First-principles data

SbSI in C2/m; optB86b-vdW; unit cell volume: 386.6 Å³; number of formula units Z: 4